Simulation summary

crystal	symmetry	theory	vibrational entropy at 50 K [J/(mol K)]	vibrational entropy at 100 K [J/(mol K)]	vibrational entropy at 200 K [J/(mol K)]	vibrational entropy at 298 K [J/(mol K)]	vibrational entropy at 600 K [J/(mol K)]	vibrational entropy at 1000 K [J/(mol K)]	experimental value
strontium hafnium oxide (SrHfO3)	R3̄	r2SCAN	10.0	32.5	77.0	114.0	191.0	252.5	SrHfO3 (Pnma): standard entropy 113 J/(mol K) (298 K)
MoWS₄	P6̄m2	r²SCAN+rVV10	7.8	29.4	82.8	129.0	223.8	298.2	-
monoclinic strontium monoaluminate (SrAl2O4)	-	r2SCAN	9.1	32.9	81.9	125.3	223.3	306.6	standard entropy 108.8 J/(mol K) (298 K)
AgPS₂	R3̄	r2SCAN	22.4	52.8	100.4	134.0	199.6	249.6	-